{"compound": "CdHg₂MgTe₄", "space_group": "No. 121", "system": "V_Mg center, in the growth limit that most favours this defect", "method": "r²SCAN+rVV10 with HSE06 band edges", "remark": "further charges may be stable", "formation energy E_f of the defect with charge +4 for a Fermi level at the top of the valence band [eV]": 1.51, "formation energy E_f of the defect with charge +3 for a Fermi level at the top of the valence band [eV]": 1.28, "formation energy E_f of the defect with charge +2 for a Fermi level at the top of the valence band [eV]": 1.03, "formation energy E_f of the defect with charge 0 for a Fermi level at the top of the valence band [eV]": 1.34, "formation energy E_f of the defect with charge -2 for a Fermi level at the top of the valence band [eV]": 2.18}
{"compound": "Ba₆Ge₂Br₃Cl", "space_group": "No. 12", "method": "r²SCAN+rVV10", "nearest-neighbour bond length d(Ba–Ge) [Å]": 3.04, "nearest-neighbour bond length d(Ba–Cl) [Å]": 3.30, "nearest-neighbour bond length d(Ba–Br) [Å]": 3.44}
{"compound": "Hf₃ScN₅", "space_group": "No. 2", "method": "DFT-r2SCAN", "E_compound − E_competing phases [meV atom⁻¹]": 1}
{"compound": "SrHf₄P₆O₂₄", "space_group": "No. 148", "method": "DFT-r2SCAN", "E_hull [meV atom⁻¹]": 0.0, "cohesion energy [eV atom⁻¹]": 6.37, "density [g/cm³]": 4.48, "spin-orbit-corrected formation energy per atom [eV atom⁻¹]": -3.059}
{"compound": "YNaK₂F₆", "space_group": "No. 225", "system": "holes", "method": "r²SCAN + spin-orbit coupling", "remark": "The holes are so heavy that they may hop rather than move in bands, which the calculation assumes", "Seebeck coefficient (1e+18 cm⁻³ doping, 900 K) [μV/K]": 907, "Seebeck coefficient (1e+19 cm⁻³ doping, 900 K) [μV/K]": 709, "Seebeck coefficient (1e+20 cm⁻³ doping, 900 K) [μV/K]": 510, "Seebeck coefficient (1e+21 cm⁻³ doping, 900 K) [μV/K]": 312}
{"compound": "Fe₄SrGe₆", "space_group": "No. 121", "method": "DFT-r2SCAN", "density [g/cm³]": 6.91}
{"compound": "C₃₂H₂₈MnO₁₀", "space_group": "No. 2", "method": "r²SCAN+rVV10", "mean Bader atomic volume of manganese [Å^3]": 9.9, "mean Bader atomic volume of hydrogen [Å^3]": 6.1, "mean Bader atomic volume of carbon [Å^3]": 9.8, "mean Bader atomic volume of oxygen [Å^3]": 15.1}
{"compound": "In2Ga4Bi", "space_group": "P2/m", "method": "DFT-r2SCAN", "absorption cross section per particle volume (C_abs/V) for a small sphere immersed in water, 400 to 700 nm [μm²/μm³]": 4.0, "absorption cross section per particle volume (C_abs/V) for a small sphere immersed in water, 700 to 1350 nm [μm²/μm³]": 1.1}
{"compound": "Sc4OsGa3", "space_group": "P4/mmm", "method": "DFT-r2SCAN", "3d-projected electron count per Sc site in the occupied bands": 1.9, "Sc 3d-band center vs. E_F (occupied states) [eV]": -2.01, "5d-projected electron count per Os site in the occupied bands": 7.1, "Os 5d-band center vs. E_F (occupied states) [eV]": -2.25, "4s-projected electron count per Ga site in the occupied bands": 1.2, "Ga 4s-band center vs. E_F (occupied states) [eV]": -6.64}
{"compound": "BiAu₂Rb₄Sb", "space_group": "No. 38", "method": "r²SCAN+rVV10", "formation energy per atom [eV atom⁻¹]": -0.53}
{"compound": "BaSe₃(100) covered by SnS₂(0001)", "method": "r²SCAN+rVV10", "work of separation [J/m^2]": 0.205, "shortest nearest-neighbor distance across the interface [Å]": 2.86, "interface dipole potential [eV]": 0.184}
{"compound": "HfLi₂I₆", "space_group": "No. 162", "method": "HSE06+D3", "calculated band gap [eV]": 3.10}
{"compound": "Hf8C2O", "space_group": "C2/m", "method": "DFT-r2SCAN", "maximum ρλ over the transport axes [×10⁻¹⁶ Ω m²]": 41.3}
{"compound": "AlMnCrV", "space_group": "No. 216", "method": "DFT-r2SCAN", "mean Bader atomic volume of vanadium [Å^3]": 11.4, "mean Bader atomic volume of chromium [Å^3]": 14.4, "mean Bader atomic volume of manganese [Å^3]": 16.1, "mean Bader atomic volume of aluminum [Å^3]": 10.4}
{"compound": "lithium ditungstate", "space_group": "No. 2", "method": "DFT-r2SCAN", "E_hull [meV atom⁻¹]": 0.0, "cohesion energy [eV atom⁻¹]": 5.93, "density [g/cm³]": 6.03, "spin-orbit-corrected formation energy per atom [eV atom⁻¹]": -2.375}
{"compound": "C₁₁H₁₀O₄", "space_group": "No. 2", "method": "r²SCAN+rVV10", "energy separation between the two highest valence bands [eV]": 0.23}
{"compound": "NiICl", "space_group": "No. 12", "method": "r²SCAN+U+rVV10", "nearest-neighbour bond length d(Ni–Cl) [Å]": 2.39, "nearest-neighbour bond length d(Ni–I) [Å]": 2.72}
{"compound": "alpha-calcium dihydride", "method": "r²SCAN+rVV10", "formation energy per atom [eV atom⁻¹]": -0.70, "measured": "formation enthalpy -188.7 kJ/mol (orthorhombic, 298 K)"}
{"compound": "strontium magnesium tetrafluoride", "space_group": "No. 36", "system": "La_Sr center, in the growth limit that most favours this defect", "method": "r²SCAN with HSE06 band edges", "remark": "further charges may be stable", "formation energy E_f of the defect with charge +1 for a Fermi level at the top of the valence band [eV]": -7.00}
{"compound": "wurtzite zinc monoxide", "system": "(Si_Zn–S_O) defect complex", "method": "DFT-HSE06", "remark": "the host may rearrange around S_O(+2)", "complex binding energy (positive = bound) for p-type limit, E_F = E_v [eV]": -0.81}
{"compound": "CrHPO₃·2H₂O", "space_group": "No. 19", "method": "r²SCAN+U shifted to the HSE06 gap", "refractive index in the long-wavelength limit": 1.57, "ε_∞": 2.47, "refractive index at a wavelength of 589 nm": 1.59, "Δn (long-wavelength limit)": 0.013, "optical anisotropy Δn (589 nm)": 0.014, "Abbe number (ν_d)": 64}
{"compound": "BaSi₇P₁₀", "space_group": "No. 1", "method": "DFT-r2SCAN", "remark": "signs depend on the cell's orientation", "piezoelectric tensor component e21 [C/m2]": 0.02, "piezoelectric tensor component e22 [C/m2]": 0.11, "piezoelectric tensor component e23 [C/m2]": -0.06, "piezoelectric tensor component e24 [C/m2]": 0.03, "piezoelectric tensor component e25 [C/m2]": -0.04, "piezoelectric tensor component e26 [C/m2]": 0.13}
{"compound": "SiBCP", "space_group": "No. 160", "system": "(112̄0) surface plane", "method": "r²SCAN+rVV10", "surface IP [eV]": 5.40}
{"compound": "Al₂Cu₂NiPtTi₂", "space_group": "No. 115", "method": "DFT-HSE06", "calculated band gap [eV]": 0.00}
{"compound": "Ag4P2S7", "space_group": "C2/c", "system": "holes", "method": "r²SCAN + spin-orbit coupling", "Seebeck coefficient (1e+18 cm⁻³ doping, 600 K) [μV/K]": 679, "Seebeck coefficient (1e+19 cm⁻³ doping, 600 K) [μV/K]": 481, "Seebeck coefficient (1e+20 cm⁻³ doping, 600 K) [μV/K]": 283, "Seebeck coefficient (1e+21 cm⁻³ doping, 600 K) [μV/K]": 95}
{"compound": "alpha-NaFeO2-type HfSrN₂", "system": "La_Sr center", "method": "DFT-HSE06", "transition level ε(+/0) measured from the VBM [eV]": 1.19, "transition level ε(+/0) measured down from the CBM [eV]": 0.00}
{"compound": "ZnRb₃B₅O₁₀", "space_group": "No. 14", "method": "DFT-r2SCAN", "energy separation between the two highest valence bands [eV]": 0.00}
{"compound": "Cu₂NiIrSc₄", "space_group": "No. 166", "system": "Pt_Ni center, 1 out of 4", "method": "DFT-r2SCAN", "electronic density of states near the Fermi level (within about 0.4 eV) [states/eV per atom]": 0.619}
{"compound": "Be2Sn2AsP3", "space_group": "C2", "system": "at 600 K", "method": "DFT-r2SCAN", "lattice component of thermal conductivity (κ_l) [W/(m·K)]": 12, "isotopically pure κ_ph [W/(m·K)]": 12, "κ_lat (grain size 100 nm) [W/(m·K)]": 5.1, "lattice thermal diffusivity (D_lat) [mm²/s]": 6.2, "volumetric specific heat at constant volume [MJ/(m³ K)]": 1.93, "C_v-weighted anharmonic phonon linewidth as % of frequency": 0.96}
{"compound": "MnSrTeO₆", "space_group": "No. 149", "system": "600 K", "method": "r²SCAN+U", "median mean free path of heat-carrying phonons [nm]": 16, "median v_g of heat-carrying phonons [km/s]": 2.9, "median heat-carrier lifetime [ps]": 5.8}
{"compound": "Cu₂Cd₃As₄O₁₆", "space_group": "No. 1", "method": "strained cells' levels (r²SCAN, without spin-orbit coupling)", "conduction-band deformation potential [eV]": 1.2}
{"compound": "Ni2RhPd", "space_group": "I4/mmm", "method": "DFT-r2SCAN", "average Bader charge of Ni [e]": 0.23, "average Bader charge of Rh [e]": -0.18, "average Bader charge of Pd [e]": -0.28}